{"formula": "beta-LaSc3B4O12", "sg": "R32", "xc": "HSE06", "calculated widest gap near the Fermi level [eV]": 6.526, "calculated gap between filled and empty levels [eV]": 6.526}
{"formula": "Os₃Sn₁₅O₁₄", "sg": "Cm", "case": "N dopant on an O site (N(O)) (site 3 of 10), 1 out of 14", "xc": "GGA-PBEsol", "calculated widest gap near the Fermi level [eV]": 1.464, "calculated gap between filled and empty levels [eV]": 0.000}
{"formula": "α-cristobalite GeO₂", "sg": "P4₁2₁2", "xc": "r²SCAN", "calculated widest gap near the Fermi level [eV]": 4.071, "calculated gap between filled and empty levels [eV]": 4.071, "observed": "GeO2 (rutile, P42/mnm): band gap = 4.6 eV"}
{"formula": "FeAlO₃", "sg": "R32", "xc": "r²SCAN+rVV10", "calculated widest gap near the Fermi level [eV]": 1.911, "calculated gap between filled and empty levels [eV]": 1.911}
{"formula": "ordered GeS₀.₂₅Se₀.₃₇₅Te₀.₃₇₅", "sg": "Pm", "case": "neutral Se vacancy defect (v(Se)) (site 2 of 3), supercell size: 32 atoms", "xc": "HSE06@PBE", "calculated widest gap near the Fermi level [eV]": 0.700, "calculated gap between filled and empty levels [eV]": 0.700}
{"formula": "GeSb₂Te₄", "sg": "R3m", "xc": "WC", "calculated widest gap near the Fermi level [eV]": 0.284, "calculated gap between filled and empty levels [eV]": 0.284}
{"formula": "SiO2", "sg": "P1", "case": "Ga substituting for Si (site 4 of 4), 1 in 8", "xc": "PBEsol+D3", "calculated widest gap near the Fermi level [eV]": 5.268, "calculated gap between filled and empty levels [eV]": 0.000, "observed": "undoped SiO2 (phase not stated): band gap = 9.0 eV (indirect)"}
{"formula": "GeSi3", "sg": "R3", "case": "As substituting for Ge (site 2 of 3), 1 in 6", "xc": "GFN1-xTB (tight binding)", "calculated widest gap near the Fermi level [eV]": 0.387, "calculated gap between filled and empty levels [eV]": 0.000}
{"formula": "MoS2", "case": "P substituting for S in a sheet, 7.14% P", "xc": "HSE06", "calculated widest gap near the Fermi level [eV]": 1.743, "calculated gap between filled and empty levels [eV]": 0.487, "net spin moment of the cell [μB]": 1, "largest spin moment on one atom [μB]": 0.222}
{"formula": "CsSb2Se4", "sg": "P-1", "case": "neutral Sb vacancy (5-fold site), 28-atom cell", "xc": "GGA-PBEsol", "calculated widest gap near the Fermi level [eV]": 0.695, "calculated gap between filled and empty levels [eV]": 0.000}
{"formula": "BaSb₂O₆", "sg": "P3̄1m", "case": "neutral O vacancy defect (v(O)), supercell size: 27 atoms", "xc": "GGA-PBEsol", "calculated widest gap near the Fermi level [eV]": 1.581, "calculated gap between filled and empty levels [eV]": 1.581}
{"formula": "CuGaSiO₄", "sg": "Cc", "case": "Mn dopant on a Cu site (Mn(Cu)), 1 out of 6", "xc": "PBEsol0", "remark": "doubtful: the moment doesn't fit the electron count, so bands are partly filled on this k-mesh", "calculated widest gap near the Fermi level [eV]": 1.351, "calculated gap between filled and empty levels [eV]": 0.000, "net spin moment of the cell [μB]": 4.5, "largest spin moment on one atom [μB]": 4.039}
{"formula": "GeAsSe", "case": "atomically thin sheet", "xc": "PBE+D3(BJ)", "calculated widest gap near the Fermi level [eV]": 1.890, "calculated gap between filled and empty levels [eV]": 1.890}
{"formula": "akdalaite (HAl₅O₈)", "case": "neutral O vacancy defect (v(O)) (site 2 of 4), supercell size: 28 atoms", "xc": "LDA", "calculated widest gap near the Fermi level [eV]": 2.804, "calculated gap between filled and empty levels [eV]": 2.804}
{"formula": "K₂WO₄", "sg": "C2/m", "case": "neutral W vacancy defect (v(W)), supercell size: 28 atoms", "xc": "HSEsol", "calculated widest gap near the Fermi level [eV]": 3.308, "calculated gap between filled and empty levels [eV]": 3.308, "net spin moment of the cell [μB]": 6, "largest spin moment on one atom [μB]": 1.461}
{"formula": "SnSi₅C₆", "sg": "P3m1", "xc": "HSEsol", "calculated widest gap near the Fermi level [eV]": 1.460, "calculated gap between filled and empty levels [eV]": 1.460}